DFT results

crystal; symmetry; system; functional; remark; result
1T-NbSe2; -; ε_[1-100] = +1.2%, uniaxial; r2SCAN+D3(BJ); -; mean transverse strain ε_trans -0.259 %
CeHf3O8; P-1; Hf vacancy, site 2i at 0.23 0.71 0.99; r2SCAN with HSE06 band edges; further charges may be stable; "transition level ε(-/4-) measured from the VBM 1.77 eV; transition level ε(-/4-) measured down from the CBM 2.15 eV"